Simulation summary

## SrGaBi$_{2}$ (space group P4/mmm)
r²SCAN+rVV10 results
nearest-neighbour Bi–Bi distance: 3.45 Å
closest Sr–Ga contact distance: 3.45 Å

## MnSc$_{2}$Se$_{4}$ (space group C2/m)
DFT-r2SCAN results
closest Sc–Se contact distance: 2.65 Å
closest Mn–Se contact distance: 2.66 Å

## CdHf(PO4)2 (space group C2/m)
DFT-r2SCAN results
closest P–O contact distance: 1.50 Å
closest Hf–O contact distance: 2.02 Å
closest Cd–O contact distance: 2.15 Å

## Hf$_{3}$Ga$_{4}$ (space group Cmcm)
DFT-r2SCAN results
nearest-neighbour Ga–Ga distance: 2.44 Å
closest Hf–Ga contact distance: 2.68 Å

## Pd4InSb12 (space group Im-3)
r²SCAN+rVV10 results
closest Pd–Sb contact distance: 2.70 Å
closest In–Sb contact distance: 3.58 Å

## Nb$_{4}$C$_{3}$N (space group P2/c)
DFT-r2SCAN results
closest Nb–C contact distance: 2.16 Å
closest Nb–N contact distance: 2.29 Å

## Y$_{6}$RhPd$_{2}$ (space group Immm)
DFT-r2SCAN results
nearest-neighbour Pd–Pd distance: 2.55 Å
closest Y–Pd contact distance: 2.74 Å
closest Y–Rh contact distance: 2.90 Å

## Y$_{2}$MgNi$_{2}$ (space group Cmmm)
DFT-r2SCAN results
nearest-neighbour Ni–Ni distance: 2.41 Å
closest Y–Ni contact distance: 2.82 Å
closest Mg–Ni contact distance: 2.91 Å

## TiWMoCr (space group F-43m)
DFT-r2SCAN results
closest Ti–Cr contact distance: 2.69 Å
closest Ti–Mo contact distance: 2.69 Å
closest W–Mo contact distance: 2.69 Å

## SrLaTi$_{2}$O$_{6}$ (space group Pc)
r²SCAN+U results
closest Ti–O contact distance: 1.95 Å
closest La–O contact distance: 2.45 Å
closest Sr–O contact distance: 2.51 Å

## ScNi$_{2}$Si (space group P6$_{3}$/mmc)
DFT-r2SCAN results
closest Ni–Si contact distance: 2.34 Å
closest Sc–Ni contact distance: 2.67 Å

## TiRuC (space group P-62m)
DFT-r2SCAN results
closest Ru–C contact distance: 2.16 Å
closest Ti–C contact distance: 2.40 Å

## GaSF (space group P3m1)
r²SCAN+rVV10 results
closest Ga–F contact distance: 1.76 Å
closest Ga–S contact distance: 2.29 Å

## K$_{2}$AuVS$_{4}$ (space group Fddd)
r²SCAN+rVV10 results
closest V–S contact distance: 2.18 Å
closest Au–S contact distance: 2.45 Å
closest K–S contact distance: 3.21 Å

## Rh2PdGe2 (space group P4/mbm)
DFT-r2SCAN results
closest Rh–Ge contact distance: 2.49 Å
closest Pd–Ge contact distance: 2.69 Å

## TiO(SO$_{4}$)·H$_{2}$O (space group P2$_{1}$2$_{1}$2$_{1}$)
DFT-r2SCAN results
closest H–O contact distance: 0.97 Å
closest S–O contact distance: 1.46 Å
closest Ti–O contact distance: 1.75 Å